amorphous Si80B20 oxynitride with 29% N / r2SCAN+rVV10 (remark: a learned potential made the glass) / high-frequency relative permittivity (ε∞): 2.60 / static dielectric constant: 4.79
SiO2/In2O3-doped SnO2 glass (8.5 mol% SiO2 and 6.4 mol% In2O3) / r2SCAN+rVV10 (remark: a learned potential made the glass) / high-frequency relative permittivity (ε∞): 4.11 / static dielectric constant: 14.4
amorphous H48Si30N22 at 2.353 g/cm³ / r2SCAN+rVV10 (remark: a learned potential made the glass; the glass is under strong stress) / high-frequency relative permittivity (ε∞): 4.45 / static dielectric constant: 7.95
Y2O3-doped SiO2 glass (9.9 mol% Y2O3) / r2SCAN+rVV10 (remark: a learned potential made the glass) / high-frequency relative permittivity (ε∞): 2.46 / static dielectric constant: 5.90